First-principles data

| Formula | Symmetry | Functional | Remark | Result |
|---|---|---|---|---|
| VTiW₂O₈ | Imm2 | CHGNet 0.3.0 (machine-learned potential) | doubtful: it relaxed to a cell whose proportions differ from the given one's by over 8% | unit cell volume 276.3 Å³; number of formula units Z 2 |
| Sn2STe | P4/mmm | r²SCAN | - | unit cell volume 114.9 Å³; number of atoms in the cell 4 |